DFT results

1. Sc3Ru2Pd (P4/mmm): r2SCAN reflectance at 450 nm 41 %, reflectance at 550 nm 41 %, reflectance at 633 nm 52 %, reflectance at 650 nm 54 %
2. MgNi4Cu (F-43m): r2SCAN reflectance at 450 nm 57 %, reflectance at 550 nm 58 %, reflectance at 633 nm 65 %, reflectance at 650 nm 65 %
3. LiNbPt6 (P4/mmm): r2SCAN reflectance at 450 nm 66 %, reflectance at 550 nm 62 %, reflectance at 633 nm 59 %, reflectance at 650 nm 59 %
4. WRh6Pt (C2/m): r2SCAN reflectance at 450 nm 70 %, reflectance at 550 nm 73 %, reflectance at 633 nm 75 %, reflectance at 650 nm 75 %